DFT results

At the r2SCAN meta-GGA level, Na3Al2As3 (Cmcm) shows an E_f of -0.65 eV per atom.
At the DFT (PBEsol) level, cubic Hf₄BN₃ (Pm3̄m, no. 221) (remark: doubtful: two programs disagree under PBEsol) shows an E_f of -1.63 eV per atom.
According to DFT (PBE), alpha-SrSiO3 (C2/c) has an E_f of -3.01 eV per atom. When it is measured, the formation enthalpy is -371.2 kcal/mol (single crystal, 298 K).
According to r2SCAN meta-GGA, cubic MnPd₇ (Fm3̄m, no. 225) has an E_f of -0.20 eV per atom.
At the r2SCAN meta-GGA level, tetragonal BaPd₂GaSn (P4/nmm, no. 129) shows an E_f of -0.71 eV per atom.
At the HSE06 hybrid DFT level, orthorhombic CsMgZn₃Bi₃ (Pmm2, no. 25) shows an E_f of -0.21 eV per atom.
According to r2SCAN meta-GGA, monoclinic Ba₅Pt₂ (C2/c, no. 15) has an E_f of -0.58 eV per atom.
According to r2SCAN meta-GGA, Mn3FeS6 (R-3) has an E_f of -0.80 eV per atom.
At the r2SCAN+U level, monoclinic BaMgTiF₇ (P2₁/c, no. 14) shows an E_f of -3.91 eV per atom.
According to r2SCAN+rVV10, monoclinic Cs₃Rb₂NaBr₆ (C2/m, no. 12) has an E_f of -1.94 eV per atom.
At the r2SCAN meta-GGA level, orthorhombic Li₆Zn₉N₈ (Imm2, no. 44) shows an E_f of -0.28 eV per atom.
According to TPSS, trigonal ordered Ga₀.₅Al₀.₂₅In₀.₂₅Se₀.₅S₀.₅ (P3m1, no. 156) (m/n superlattice, m = 1, n = 1) (remark: doubtful: it includes the strain energy of another functional's geometry) has an E_f of -0.63 eV per atom.
According to r2SCAN meta-GGA, monoclinic PbSn₂ (C2/m, no. 12) has an E_f of 0.08 eV per atom.
At the r2SCAN meta-GGA level, orthorhombic LaTh₂Mn₃C₆ (Amm2, no. 38) shows an E_f of -0.29 eV per atom.
At the DFT (PBEsol) level, monoclinic Bi₃SbO₂Te₄ (Cm, no. 8) shows an E_f of -0.45 eV per atom.
According to r2SCAN meta-GGA, tetragonal ScSbTe (P4/nmm, no. 129) has an E_f of -0.97 eV per atom.
At the r2SCAN+rVV10 level, C4H6F4O2 (P21/c) shows an E_f of -0.95 eV per atom.
According to r2SCAN+rVV10, BaGeTeO6 (P312) has an E_f of -2.02 eV per atom.
At the r2SCAN meta-GGA level, tetragonal LiBaAgHfS₄ (P4̄2c, no. 112) shows an E_f of -1.60 eV per atom.
At the r2SCAN+U+rVV10 level, orthorhombic FeOBr (Pmmn, no. 59) shows an E_f of -1.23 eV per atom.
At the r2SCAN+rVV10 level, tetragonal Be₂GeTe₄ (I4̄, no. 82) shows an E_f of -0.24 eV per atom.
At the r2SCAN+rVV10 level, PbBiO2F (P3m1) shows an E_f of -1.69 eV per atom.
At the r2SCAN meta-GGA level, tetragonal Ta₈Mo (I4/mmm, no. 139) shows an E_f of -0.04 eV per atom.
According to PET-OMat-S (machine-learned potential), Hg2Zn3S2Te3 (R3m) has an E_f of -0.36 eV per atom.